First-principles data

1. orthorhombic Ni3S2 (#63): MACE-MPA-0 (machine-learned potential) cell volume 244.8 Å³, number of formula units Z 4
2. rhombohedral LaNi4Ga2Al (#166): DFT-r2SCAN cell volume (hexagonal axes, Z = 3) 359.6 Å³, volume per atom 14.98 Å³
3. monoclinic LiAgCl4 (#15): r2SCAN+rVV10 cell volume 528.0 Å³, number of formula units Z 4
4. orthorhombic U3O8 (#65): CHGNet 0.3.0 (machine-learned potential) cell volume (22 atoms) 338.7 Å³
5. tetragonal Sr2NiWO6 (#87): DFT-PBEsol cell volume (Z = 2) 240.1 Å³
6. rutile MoO2 (#136): r2SCAN+U cell volume (6 atoms) 69.36 Å³, volume per atom 11.56 Å³
7. hexagonal IrPb (#191): DFT-r2SCAN cell volume (Z = 3) 128.2 Å³, volume per atom 21.37 Å³
8. tetragonal Nb3Mn2Pd (#123): optB86b-vdW cell volume (6 atoms) 90.06 Å³
9. cubic LaB6 (#221): revTPSS cell volume (7 atoms) 70.70 Å³, volume per atom 10.10 Å³
10. cubic Cs2NaVCl6 (#225): r2SCAN+U+rVV10 cell volume 1080 Å³, number of atoms in the cell 40
11. rhombohedral ZrBr2 (#160): r2SCAN+rVV10 cell volume (hexagonal axes, 9 atoms) 223.7 Å³, volume per atom 24.85 Å³
12. Ca3Ti2SnO9 (Amm2): DFT-PBE cell volume 459.1 Å³, number of formula units Z 2